ordered Si0.5Ge0.5O2 (space group No. 65); PBEsol; isotropic shear modulus μ (Hill approximation) 168.7 GPa; Hill-averaged Young's modulus 417.0 GPa; νH 0.236; polycrystalline longitudinal sound velocity 9.582 km s⁻¹; transverse acoustic velocity vT in polycrystalline form 5.635 km s⁻¹
body-centered tetragonal indium metal, 2 GPa; PET-OMAD-S (machine-learned potential); isotropic shear modulus μ (Hill approximation) 6.42 GPa; Hill-averaged Young's modulus 18.50 GPa; second-order elastic constant C11 74.14 GPa; second-order elastic constant C12 32.83 GPa; second-order elastic constant C13 51.91 GPa; second-order elastic constant C33 53.41 GPa; vs measured: In (A6, I4/mmm) at ambient pressure: shear modulus = 3.68 GPa; In (I4/mmm) at ambient pressure: Young's modulus = 10.8 GPa (in tension), C33 = 44.4 GPa (single crystal, 293 K); In (bct, I4/mmm) at ambient pressure: C12 = 40.06 GPa (single crystal, 300 K); In (tetragonal, I4/mmm) at ambient pressure: C13 = 41.51 GPa (single crystal, 300 K, adiabatic); In (tetragonal, In type, I4/mmm) at ambient pressure: C11 = 45.1 GPa
NbTiMo2 (space group No. 225); PET-MAD-S 1.6 (machine-learned potential); isotropic shear modulus μ (Hill approximation) 39.22 GPa; Hill-averaged Young's modulus 108.1 GPa; second-order elastic constant C11 213.4 GPa; second-order elastic constant C12 116.2 GPa; second-order elastic constant C44 33.96 GPa; νH 0.379
scheelite-type barium molybdate(VI) (space group No. 88), 3 GPa; PBEsol; isotropic shear modulus μ (Hill approximation) 26.75 GPa; Hill-averaged Young's modulus 71.97 GPa; second-order elastic constant C11 114.2 GPa; second-order elastic constant C12 76.37 GPa; second-order elastic constant C13 57.61 GPa